Calculated properties

We ran DFT-r2SCAN on NdMgCu4 (F-43m) and found that its volume of the conventional unit cell is 383.8 Å³ and its number of atoms in the cell is 24.